DFT results

crystal, space group, method, electric field gradient Vzz at Fe [×10²¹ V/m²], EFG asymmetry parameter η at the Fe site
tetragonal La4Mg3Fe, "P4/mmm, no. 123", r2SCAN, 7.29, 0.00